| Formula | Space group | Theory | Result |
|---|---|---|---|
| GeSiO$_{4}$ | C222$_{1}$ | PBEsol | unit cell volume 350.2 Å³; number of formula units Z 4 |
| Zn$_{3}$CdSb$_{8}$ | P1 | PET-OMat-S (machine-learned potential) | unit cell volume (12 atoms) 404.1 Å³; volume per atom 33.67 Å³ |
| Li$_{4}$H$_{2}$O$_{2}$BrCl | Pm | r2SCAN | unit cell volume 120.9 Å³; number of formula units Z 1 |
| Ta$_{5}$Sn$_{2}$C$_{3}$ | R$\bar{3}$m | PET-OMat-S (machine-learned potential) | unit cell volume (hexagonal axes) 444.6 Å³; number of atoms in the cell 30 |
| HfTi$_{3}$Ge$_{2}$Si$_{6}$ | P2 | MACE-MPA-0 (machine-learned potential) | unit cell volume (12 atoms) 181.3 Å³; volume per atom 15.11 Å³ |
| SrCaHf2O6 | Pmn21 | PBEsol | unit cell volume 259.4 Å³; number of formula units Z 2; volume per atom 12.97 Å³ |
| Ba$_{3}$Sb$_{2}$O$_{8}$ | R$\bar{3}$m | r2SCAN | unit cell volume (hexagonal axes, 39 atoms) 684.5 Å³; volume per atom 17.55 Å³ |
| BaMg$_{3}$In | I4mm | r2SCAN | unit cell volume 310.1 Å³; number of atoms in the cell 10; volume per atom 31.01 Å³ |
| Li$_{4}$BrCl$_{3}$ | Pm$\bar{3}$m | LAK | unit cell volume (8 atoms) 142.0 Å³ |
| monoclinic Zn4SSeTe2 | Cm | Stillinger-Weber (force field) | unit cell volume 399.0 Å³; number of formula units Z 2 |
| Nb$_{3}$WS$_{8}$ | R3m | optB86b-vdW | unit cell volume (hexagonal axes) 679.3 Å³; number of atoms in the cell 36; volume per atom 18.87 Å³ |
| Zn$_{5}$SSe$_{3}$Te | Imm2 | PET-OMAD-S (machine-learned potential) | unit cell volume 455.4 Å³; number of atoms in the cell 20 |
| MgCN2 | I-42d | r²SCAN+rVV10 | unit cell volume (Z = 4) 121.0 Å³ |
| Mg2Ni4As3P | Amm2 | r2SCAN | unit cell volume 296.8 Å³; number of formula units Z 2 |
| AlNiCu$_{2}$ | Pmm2 | r2SCAN | unit cell volume 46.77 Å³; number of atoms in the cell 4 |
| SrZn$_{2}$P$_{2}$ | P$\bar{3}$m1 | PBEsol | unit cell volume 99.63 Å³; number of formula units Z 1 |
| EuNiSn$_{3}$ | I4mm | PBEsol | unit cell volume (Z = 2) 231.7 Å³ |
| Pt2Ga3 | P-3m1 | WC | unit cell volume (5 atoms) 82.21 Å³; volume per atom 16.44 Å³ |
| Na$_{2}$InBi$_{5}$ | I4/mmm | r²SCAN+rVV10 | unit cell volume 463.0 Å³; number of atoms in the cell 16; volume per atom 28.94 Å³ |
| Pt | Fm-3m | r2SCAN | unit cell volume (4 atoms) 61.16 Å³ |
| YIn$_{3}$N$_{4}$ | Pmn2$_{1}$ | r2SCAN | unit cell volume 259.0 Å³; number of atoms in the cell 16 |
| Mg2Si | Fm-3m | MS2 | unit cell volume 252.4 Å³; number of atoms in the cell 12; volume per atom 21.03 Å³ |
| Ir$_{5}$Cu$_{4}$Zn | P4/n | PBE | unit cell volume (Z = 2) 271.4 Å³ |
| Mo$_{4}$MgGeC$_{2}$ | P$\bar{6}$m2 | optPBE-vdW | unit cell volume (Z = 1) 112.7 Å³; volume per atom 14.09 Å³ |